r²SCAN gives Y₃GeO₇ (No. 20) a m*_h,a of 1.2 m_e, a hole effective mass along the c axis of 4.1 m_e and a b-axis hole effective mass of 5.1 m_e. r²SCAN gives RuTiO₄ (No. 13) a theoretical E_g (direct) of 0.31 eV. r2SCAN+rVV10 predicts that a film of tetragonal NbAs(001) on orthorhombic Bi₂GeO₅(100) has a d_min (film–substrate) of 2.01 Å. r2SCAN + SOC gives holes in NaVO2F2 (P21) a highest power factor normalised by the relaxation time at 300 K of 34 ×10¹⁰ W/(m K² s), a highest power factor normalised by the relaxation time at 600 K of 48 ×10¹⁰ W/(m K² s) and a highest power factor normalised by the relaxation time at 900 K of 53 ×10¹⁰ W/(m K² s). r2SCAN+D3 predicts that alpha-Fe₂SiO₄ (remark: D3 may have made this false; in its own antiferromagnetic order) has a magnetic moment of 0.00 μB per atom. r²SCAN predicts that Al₈Ir₄Sc₃ (No. 225) has a Drude plasma energy ħΩ_p of 2.20 eV, a root-mean-square Fermi velocity of 2.54 ×10⁵ m/s and a product of resistivity and mean free path of 28.1 ×10⁻¹⁶ Ω m². r²SCAN gives Cu₂MgCaGe₂ (No. 164) a volume-normalised absorption cross-section of a small spherical particle in water over 400–700 nm of 16 μm²/μm³ and a volume-normalised absorption cross-section of a small spherical particle in water over 700–1350 nm of 8.9 μm²/μm³. phonons at Γ and the response to a field (r2SCAN) predicts that MgAgAs-type NiLuSb has a static dielectric constant ε_s (AMSET input) of 19.7 and an effective polar optical phonon energy ħω_po of 25 meV. r²SCAN gives Ga₄Co₂FeMn (No. 12) a DOS at the Fermi level of 0.30 per eV per atom. r2SCAN+rVV10 predicts that Au3Ge2Bi2 (C2/m) has an imaginary dielectric function ε_2 (interband only) at 0.5 eV of 99, an imaginary dielectric function ε_2 (interband only) at 0.75 eV of 66, an imaginary dielectric function ε_2 (interband only) at 1 eV of 49, an imaginary dielectric function ε_2 (interband only) at 1.25 eV of 43, an imaginary dielectric function ε_2 (interband only) at 1.5 eV of 40 and an imaginary dielectric function ε_2 (interband only) at 2 eV of 23. r²SCAN predicts that In₉Zn₃Sr (No. 12) has a Drude plasma energy ħΩ_p of 5.63 eV, a root-mean-square Fermi velocity of 8.81 ×10⁵ m/s, a product of resistivity and mean free path of 14.8 ×10⁻¹⁶ Ω m², a minimum plasma energy ħω_p of 5.38 eV, a maximum plasma frequency of 5.79 eV and an electrical resistivity times electron mean free path (ρ·λ) for transport along the best axis of 14.0 ×10⁻¹⁶ Ω m². PBEsol gives Hf substituting for W in NiWO4 (P2/c) (1 in 4) (remark: not the ground state) a net μ_spin per cell of 6 μB and a highest spin magnetic moment among all atomic sites of 1.357 μB.